DFT results

Mg₃SSe₂ (space group Cc) by r²SCAN+rVV10 → calculated E_g^dir 3.48 eV
AgAsSr (space group P6₃/mmc) by HSE06 → calculated E_g^dir 0.36 eV, calculated band gap with SOC 0.29 eV, calculated E_g^dir (with SOC) 0.29 eV